DFT results

HgZr(AsO4)2 (space group C2/m, monoclinic) was studied in r2SCAN, where its elastic shear modulus equals 28 GPa and its elastic modulus (E) equals 68 GPa.
Within r2SCAN, LiNbO3-type zinc tin trioxide is found to have an elastic shear modulus of 84 GPa and an elastic modulus (E) of 221 GPa.
Within r2SCAN, ScCoB4 (space group Cmmm) is found to have an elastic shear modulus of 189 GPa and an elastic modulus (E) of 447 GPa.
Li2CuSi (space group F-43m, cubic) was studied in PBE, where its elastic shear modulus equals 50 GPa and its elastic modulus (E) equals 120 GPa.
Within r2SCAN, scheelite-type calcium molybdenum oxide is found to have an elastic shear modulus of 41 GPa and an elastic modulus (E) of 105 GPa. As measured, it has a shear modulus of 40 GPa and a Young's modulus of 103 GPa.
LiGa (space group P63/mmc, hexagonal) was studied in r2SCAN, where its elastic shear modulus equals 34 GPa and its elastic modulus (E) equals 81 GPa.
Within PBE, EuB2C2 (space group I4/mcm, tetragonal) is found to have an elastic shear modulus of 105 GPa and an elastic modulus (E) of 253 GPa.
Rh2AlPb (space group P63/mmc, hexagonal) was studied in r2SCAN, where its elastic shear modulus equals 50 GPa and its elastic modulus (E) equals 135 GPa.
Na2Au2In (space group P4/mbm, tetragonal) was studied in r2SCAN, where its elastic shear modulus equals 17 GPa and its elastic modulus (E) equals 44 GPa.
C49 TiSi2 (space group Cmcm) was studied in r2SCAN, where its elastic shear modulus equals 116 GPa and its elastic modulus (E) equals 270 GPa. In experiments on TiSi2 (C49, Cmcm), the Young's modulus is 142 GPa (film, wafer curvature). In experiments on TiSi2 (Fddd), the shear modulus is 115 GPa.
VW2CrB6 (space group Amm2, orthorhombic) was studied in r2SCAN, where its elastic shear modulus equals 207 GPa and its elastic modulus (E) equals 504 GPa.
Within r2SCAN, YCuAl (space group P-62m, hexagonal) is found to have an elastic shear modulus of 47 GPa and an elastic modulus (E) of 120 GPa.
Within PBE, 3R-silver nickel oxide (space group R-3m, rhombohedral) is found to have an elastic shear modulus of 34 GPa and an elastic modulus (E) of 94 GPa.
Na5NpO6 (space group C2/m, monoclinic) was studied in r2SCAN, where its elastic shear modulus equals 39 GPa and its elastic modulus (E) equals 96 GPa.
RbZnScF6 (space group F-43m, cubic) was studied in r2SCAN, where its elastic shear modulus equals 39 GPa and its elastic modulus (E) equals 103 GPa.
Within r2SCAN, Ti4VW4 (space group I4/mmm, tetragonal) is found to have an elastic shear modulus of 43 GPa and an elastic modulus (E) of 121 GPa.